DFT results

Calculations on MgCu2Au2 (space group C2/m, No. 12) with r2SCAN yield an ε′(633 nm) of -14 and an imaginary part of the dielectric constant at a wavelength of 633 nm of 5.5.
With r2SCAN, we obtain for PaPt5 (space group F-43m, No. 216) an ε′(633 nm) of -4.5 and an imaginary part of the dielectric constant at a wavelength of 633 nm of 40.
Calculations on La2Ni3CuGe4 (space group P-4m2) with r2SCAN yield an ε′(633 nm) of 0.29 and an imaginary part of the dielectric constant at a wavelength of 633 nm of 11.
Calculations on RhPd3Ge2 (space group Pmc21, No. 26) with r2SCAN yield an ε′(633 nm) of -0.12 and an imaginary part of the dielectric constant at a wavelength of 633 nm of 22.